{"compound": "MnSbO3", "space_group": "Pnma", "method": "r2SCAN+U", "unit cell volume [Å³]": 602.4, "number of atoms in the cell": 40, "volume per atom [Å³]": 15.06}
{"compound": "CaOCl", "space_group": "C2/m, #12", "method": "BEEF-vdW", "unit cell volume [Å³]": 252.9, "number of atoms in the cell": 12}